Computed values

With r2SCAN meta-GGA, we obtain for ScHfZr₄ intermetallic (Immm) a D(EF) with spin-orbit interaction of 0.50 per eV per atom and a cohesive energy Ec including the spin-orbit interaction of 5.43 eV per atom.
With r²SCAN+U+rVV10, we obtain for Mn3In2Cl8 (C2/m) a mass density of 3.17 g/cc and a signed distance to the hull of all other phases (positive above) of 38 meV atom⁻¹.
Calculations on KLiBe2Bi2 (P-3m1) with r2SCAN meta-GGA yield a formation energy of -0.15 eV per atom.
Calculations on the (001) facet of dicalcium magnesium disilicate (P4̄2₁m) with G₀W₀@r²SCAN, with the vacuum from r²SCAN yield an E_vac − E_VBM (G0W0, lowest-energy surface) of 5.99 eV and a depth of the G0W0 conduction band minimum below the vacuum level at the most stable surface of -1.72 eV.
Calculations on the (112̄3) facet of TlH₃Br₄ (R3̄c) with r²SCAN+rVV10 yield a surface energy σ of 0.16 J/m².
With optB86b-vdW, we obtain for Na4Ba5Pb2Sb4 (P-3m1) a net magnetic moment μ of 0.00 μ_B/atom.
With r²SCAN+rVV10 with HSE06 band edges, we obtain for Fm-3m GeTe(110) on Pm-3m CsCl(110) a valence-band offset (GeTe minus CsCl) of 2.91 eV and a conduction-band offset (GeTe minus CsCl) of -3.40 eV.
Calculations on interstitial O in Bi4Ge3O12 (I-43d) with r²SCAN with HSE06 band edges (remark: further charges may be stable) yield a zero-phonon energy for electron capture at a centre of charge 0 of 2.98 eV and a reorganization energy for electron capture by the q = 0 defect of 2.89 eV.